Calculated properties

With DFT (r2SCAN), we obtain for glassy tungsten-boron (62 at.% W and 38 at.% B) (remark: a learned potential made the glass; not converged) a S(300 K) of -3.4 μV K⁻¹.

With r2SCAN+rVV10, we obtain for La2O2S(0001) (P-3m1) on an AlAs(111)A (F-43m) substrate a work of separation W_sep of 1.78 J/m^2, a shortest nearest-neighbour distance across the interface of 1.85 Å and an interface dipole potential step ΔV of -1.93 eV.

Calculations on CeAu2Cd in Fm-3m with DFT (r2SCAN) yield a DOS within ~0.2 eV of E_F of 2.186 states/eV per atom, a ⟨v_F⟩ of 1.885 10⁵ m/s, a spin polarisation in the vicinity of the Fermi level of 62.64 % and a maximum spin magnetic moment on a single atom of 0.642 μ_B.

With r2SCAN + spin-orbit coupling, we obtain for electrons in Y3Ag3TeS8 in R-3m a maximum power factor divided by relaxation time at 300 K of 11 ×10¹⁰ W/(m K² s), a maximum power factor divided by relaxation time at 600 K of 26 ×10¹⁰ W/(m K² s) and a maximum power factor divided by relaxation time at 900 K of 30 ×10¹⁰ W/(m K² s).

With DFT (r2SCAN), we obtain for ordered RuAs1.5P0.5 in Pm (remark: signs depend on the cell's orientation) a piezoelectric coefficient d31 of -0.2 pC/N, a piezoelectric coefficient d32 of -0.2 pC/N, a piezoelectric coefficient d33 of 0.3 pC/N and a piezoelectric coefficient d35 of 0.2 pC/N.

With hybrid DFT (HSE06), we obtain for LiCu2PS4 in Pmn21 a magnetic moment per atom of 0.00 μB/atom.

With DFT (LDA), we obtain for Cu4In3Sn3Sb2 in R3m (on the lattice of Au4In3Sn3Sb2) a DOS within ~0.4 eV of E_F of 0.481 states/eV per atom.

Calculations on a copper interstitial (Cu(i)) in MgCN2 in R-3m (in the growth that favours it most) with r2SCAN with HSE06 band edges yield a defect formation energy at mid-gap of 3.93 eV.

With DFT (r2SCAN), we obtain for PrTiN2(10-14) surface in R-3m (remark: on (10−14), with the saddle 0.47 eV below the gas) an energy barrier for dissociating gaseous NH3 on the surface (r²SCAN) of 0.00 eV.

Calculations on CoAlB3O7(OH) in Cmce with the RPA on the volume (on r2SCAN's orbitals) yield a RPA equilibrium volume of 7.08 Å³ per atom.

Calculations on PaPt3 in P63/mmc with DFT (r2SCAN) yield a λ of 0.29, a share of the total EPC constant due to the three lowest-frequency phonon branches of 24 %, a superconducting transition temperature of 0.00 K, a T_c (anisotropic) of 0.00 K, a γ (with electron-phonon mass enhancement) of 5.4 mJ/(K² mol of formula units) and a N_↑(E_F) + N_↓(E_F) of 0.45 per eV per atom.

With Boltzmann equation in r2SCAN, we obtain for La3YO6 in Ia-3 a coherence fraction κ_C/(κ_P + κ_C) at 300 K from r2SCAN BTE calculations of 9.61 %, an anisotropy factor κ_lat(max)/κ_lat(min) at T = 300 K from the BTE with the r2SCAN meta-GGA of 1.00, a lattice contribution to the thermal conductivity along the least conducting axis at 300 K, calculated by solving the BTE with the r²SCAN functional of 6.42 W m⁻¹ K⁻¹, an average phonon broadening relative to mode frequency at 300 K from the BTE with the r2SCAN functional of 2.13 % and an avg. lattice thermal conductivity (LTC) at 300 K with the r2SCAN meta-GGA of 6.42 W m⁻¹ K⁻¹.

Calculations on Hf3Zr3IrBi2 in P-62m with DFT (r2SCAN) yield a mean Bader charge on hafnium atoms of 1.09 e, a mean Bader charge on zirconium atoms of 1.03 e, a mean Bader charge on iridium atoms of -2.95 e and a mean Bader charge on bismuth atoms of -1.70 e.

Calculations on NiGa2TeO6 in C2/c with r2SCAN+U yield a C46 of 4.5 GPa.

Calculations on Mg on Al's site in In7AlAs8 in F-43m (in the growth that favours it most) with r2SCAN+rVV10 with HSE06 band edges yield a defect formation energy ΔH_D,q (q = 0, E_F = E_V) of 0.59 eV and a defect formation energy ΔH_D,q (q = -1, E_F = E_V) of 0.62 eV.

Calculations on antisite sulfur on the indium sublattice (SIn) in BiIn3S4 in Cc (site 4a at 0.03 0.39 0.78, in the growth that favours it most) with r2SCAN+rVV10 with HSE06 band edges (remark: further charges may be stable) yield a defect formation energy at mid-gap of 1.94 eV.

Calculations on SnGeMoO6 in P42nm with DFT (r2SCAN) yield a D_calc of 6.46 g/cm3.

Calculations on ZnYPd2 in P4/mmm with DFT-PBEsol yield a min. optical phonon freq. at Γ (imag. as negative) of 100.4 cm⁻¹.

With DFT (r2SCAN), we obtain for Na2Tl3OsO6 in C2/m a density of states at the Fermi level with spin-orbit coupling of 0.21 per eV per atom.

Calculations on the (110) surface of HgCd2S3 in Cmc21 (ending in HgCdS2 over Cd2S2) with r2SCAN+rVV10 yield a specific surface energy of 0.43 J/m^2.

With r2SCAN+D4, we obtain for AsTeSe2 in P1 a modulus of elasticity in shear of 4 GPa and a modulus of elasticity in tension of 11 GPa.

Calculations on glassy cobalt-zirconium-boron (86 at.% Co, 8 at.% Zr and 6 at.% B) with DFT (r2SCAN) (remark: a learned potential made the glass) yield a material density of 8.47 g/cm3.

Calculations on tin substituting for selenium (SnSe) in ordered GeSe0.25S0.75 in P-1 with r2SCAN+rVV10, against HSE06's band edges yield a defect donor level below the conduction band edge of 1.40 eV, an acceptor level above the VBM of 0.87 eV, an ionisation energy of the defect's deepest level with respect to the closer band edge of 0.76 eV, a peak emission energy E_em of the defect of 0.66 eV and a classical carrier capture barrier ΔE_b of 0.50 eV.

Calculations on Ba2Se in P-3m1 with r2SCAN+rVV10 yield a resistivity–mean free path product along the worst axis of 109 ×10⁻¹⁶ Ω m² and a transport spin polarization P_t of 48 %.

Calculations on La8RhGa2 in C2/m with DFT (r2SCAN) yield a C46 of 5.5 GPa.

With r2SCAN+D3(BJ), we obtain for Pt2ZrTiS4Se4 in C2/m (on the lattice of Hf2ZrTiS4Se4) (remark: without LO-TO splitting) a highest optical phonon frequency at Γ of 312 cm⁻¹.

Calculations on V2Te3 in C2/m with r2SCAN+rVV10 yield a CB effective mass m_n* within the layers of 3.0 m_e, a DOS effective mass m_d* of the conduction band of 8.7 m_e, a N_C (300 K) of 6.4e+20 per cm³, a spacing of the two lowest conduction bands in the spin channel of the CBM of 0.11 eV, a hole effective mass m_h* of 0.59 m_e and a hole mass m_h along the layers of 0.43 m_e.

With r2SCAN+rVV10, we obtain for Cs2Be2AsP in Cm a d_NN(Be–P) of 2.14 Å, a d_NN(Be–As) of 2.20 Å and a d_NN(Cs–Be) of 3.48 Å.

With DFT (r2SCAN), we obtain for FeAuAl2 in P4/mmm a largest sphere-integrated spin magnetisation of 1.51 μ_B.

Calculations on amorphous Sb30Ge7Se56S7 with r2SCAN+rVV10 (remark: a learned potential made the glass) yield a material density of 4.935 g/cm3, a modulus of elasticity in tension of 21.145 GPa, a mean coordination number ⟨r⟩ of 2.633, an average bond length of 2.575 Å and a ΔE_f of -0.193 eV/atom.

With DFT (r2SCAN), we obtain for Mg2MnPd8 in C2/m an EFG V_zz (Mg) of -0.39 ×10²¹ V/m², a quadrupole asymmetry parameter for magnesium of 0.18, an abs(C_Q) for Mg of 1.86 MHz, a highest ν_NQR(Mg) of 0.555 MHz, an EFG V_zz (Mn) of 0.51 ×10²¹ V/m² and a quadrupole asymmetry parameter for manganese of 0.47.

With r2SCAN+U, we obtain for TlV4O10 in P-1 an occupation n_2p per O atom of 4.7 and an occupied O 2p band centre relative to the VBM of -4.08 eV.